Simulation summary

[DFT (r2SCAN)] D022 vanadium trialuminide, under uniaxial strain of +1.5% in the [110] direction: unit cell dimension a = 3.771 angstrom, unit-cell edge length c = 8.219 angstrom, calculated density = 3.748 g/cc, average nearest-neighbor distance = 2.646 angstrom, shortest V–neighbor distance in the first coordination shell = 2.646 angstrom, distance from V to its farthest first-shell neighbor = 2.789 angstrom [measured: unstrained VAl3 (tetragonal, I4/mmm): a = 3.78, c = 8.322 Å]
[DFT (PBE)] Cs3Tl3Bi2 [Cmcm]: calculated direct gap E_g^dir = 0.45 eV
[r2SCAN, from the optical spectrum] AlCa2Pt2 [C2/c]: ω_p,intra = 2.64 eV
[DFT (r2SCAN)] GaInRu4Sc12 [Immm]: volume = 20.9 Å³/atom